Calculated properties

Compound & Space group & Theory & Formation energy [eV/atom] \\
\hline
CsTl$_2$NbSe$_4$ & I222 & r2SCAN+rVV10 & -0.8 \\